According to r2SCAN+rVV10, NbSb2(10-1)/hexagonal MoS2(0001) (remark: this method failed a lab check: work of separation) has a work of separation of 0.311 J/m².

At the r2SCAN+rVV10 level, F-43m CdS(110) on P-4m2 AlInP2(100) [zincblende (110)] shows a work of separation of 1.77 J/m², a shortest distance across of 2.31 Å and an interface dipole of -0.21 eV.

At the r2SCAN+rVV10 level, MgI2(0001)/Ag5SbS4(110) shows a work of separation of 0.182 J/m², a shortest distance across of 3.36 Å and an interface dipole of -0.280 eV.

According to r2SCAN+rVV10, B(01-12)/Pr2O2Se(0001) has a work of separation of 2.73 J/m², a shortest distance across of 1.42 Å and an interface dipole of 2.24 eV.

At the r2SCAN+rVV10 level, BaSiF6(11-20)/hexagonal MoTe2(0001) shows a work of separation of 0.238 J/m², a shortest distance across of 3.12 Å and an interface dipole of 0.0664 eV.

According to r2SCAN+rVV10, SrHfO3(010)/Ba2ZrO4(001) has a work of separation of 2.87 J/m², a shortest distance across of 2.09 Å and an interface dipole of 1.83 eV.

At the r2SCAN+rVV10 level, Ta2Te3(20-1)/Cu(100), coincidence cell 3 shows a work of separation of 1.14 J/m², a shortest distance across of 2.56 Å and a contact potential of 0.0831 eV.

At the r2SCAN+rVV10 level, Nb3Al2C(110)/InP(110) (remark: this method failed a lab check: work of separation) shows a work of separation of 2.08 J/m².